rVV10 run on KCu4AsS4 (P21, no. 4) finished: cell volume (20 atoms) = 400.4 Å³